Simulation summary

Ga4C3 (R-3m), -1.6% biaxial strain in the (0001) plane by HSE06 hybrid DFT => cell parameter a 3.319 angstrom, c-axis length 26.47 angstrom, theoretical density 6.214 g/cm^3, avg. NN distance r_NN 1.988 angstrom, minimum first-shell coordination distance d_min of Ga 1.946 angstrom, maximum first-shell Ga–neighbour separation r_max 2.175 angstrom
lithium barium zirconium sulfide Li2Ba2ZrS5 (C2/m, No. 12), -0.5% biaxial strain in the (001) plane by DFT (PBEsol) (remark: doubtful) => low-frequency dielectric constant 28
WFe4Pt (F-43m) by r2SCAN meta-GGA => modulus of the W atomic spin moment with SO coupling 0.98 μB, modulus of the Fe atomic spin moment with SO coupling 2.55 μB, total spin moment (SOC included) 8.79 μB per formula unit
mercury aluminum tin arsenide HgAl2SnAs4 (I-42m, No. 121), temperature: 300, grain: 50 by HSE06 hybrid DFT => lattice thermal conductivity along the most conductive direction at 300 K from the Boltzmann transport equation with HSE06 7.35 W/m·K, orientation-averaged phonon thermal conductivity at 300 K excluding phonon-isotope scattering (BTE with the HSE06 hybrid functional) 6.69 W/m·K, four-phonon scattering fraction for heat-carrying phonons at 300 K (BTE, HSE06) 17.1 %, cutoff MFP giving half of the total lattice thermal conductivity at 300 K by the BTE with the HSE06 hybrid functional 85.5 nm, BTE-calculated a-axis lattice thermal conductivity κ_L at T = 300 K at the HSE06 level 7.35 W/m·K, lattice thermal conductivity along the b axis at 300 K from the Boltzmann transport equation with HSE06 7.35 W/m·K
SiC2F8 (C2, No. 5) by optB86b-vdW => formation enthalpy -1.9 eV/atom
cesium rubidium carbide CsRbC2 (Pnma, No. 62) by r2SCAN meta-GGA => bulk modulus B_0 18 GPa
CrPSe4 (P-1, No. 2) by r²SCAN+rVV10 => single-crystal elastic constant C44 8.7 GPa, single-crystal elastic constant C55 9.2 GPa, single-crystal elastic constant C66 10.2 GPa, single-crystal elastic constant C14 -0.6 GPa, single-crystal elastic constant C15 -4.4 GPa, single-crystal elastic constant C16 4.5 GPa
Hf-Pt-Al compound Hf6PtAl2 (P-62m, No. 189) by r2SCAN meta-GGA => Im ε_inter at ħω = 3 eV 18, Im ε_inter at ħω = 5 eV 10
lanthanum gallium nitride La3GaN (Imma, No. 74) by r²SCAN+rVV10 => unscreened plasma frequency 3.30 eV, root-mean-square Fermi velocity 4.85 ×10⁵ m/s, electrical resistivity times electron MFP 22.2 ×10⁻¹⁶ Ω m², smallest intraband plasma frequency 3.25 eV, largest intraband plasma frequency 3.35 eV, resistivity scaling figure of merit ρλ for the best axis 21.8 ×10⁻¹⁶ Ω m²
AlAg2SbSe4 (P1, No. 1) by r²SCAN+rVV10 => G 11.6 GPa, elastic modulus 31.6 GPa, Poisson's ratio ν 0.37, theoretical density 5.56 g/cm^3, bulk modulus −V(∂P/∂V) 33.5 GPa, elastic anisotropy (universal index) 2.9
CeCo4B4-type Rh4YB4 by rSCAN => DOS within ~0.4 eV of E_F 0.394 states/eV per atom
Y2BaSi2O7F2 (P-1, No. 2), substitutional N on the O site (N_O), site 2i at 0.32 0.07 0.35 by r²SCAN with HSE06 band edges => zero-phonon line for electron capture in charge state 0 4.68 eV, reorganisation energy λ for electron capture by a centre of charge 0 1.41 eV, average phonon energy for electron capture in charge state 0 75 meV, lower bound on the Huang–Rhys factor S for electron capture in charge state 0 18.7, free-to-bound emission peak (radiative electron capture, initial q = 0) 3.26 eV
Zr-Pt-Al compound Zr6Pt7Al16 (Fm-3m, No. 225), (100) surface plane, top layer 4 Al, then Zr by r2SCAN meta-GGA => work function φ 4.3 eV
copper niobium selenide CuNb2Se6, substitutional S on the Se site (S_Se) (site 2 of 3) in a sheet, 1 in 18 by HSE06 hybrid DFT (remark: doubtful) => work function φ 5.2 eV
Ge2SeS (P2_1/m, No. 11), substitutional N on the S site (N_S), in the growth that favours it most by r²SCAN+rVV10 with HSE06 band edges (remark: further charges may be stable) => energy of formation for net charge +1 with the electron chemical potential at the VBM 2.33 eV, energy of formation for net charge 0 with the electron chemical potential at the VBM 2.32 eV, energy of formation for net charge -1 with the electron chemical potential at the VBM 2.57 eV
La6Cs2N2Te7 (C2/m, No. 12) by r²SCAN+rVV10 => ΔE_hull 39 meV per atom, E_coh per atom 4.99 eV/atom, theoretical density 5.29 g/cm^3, heat of formation with spin-orbit effects included -1.805 eV/atom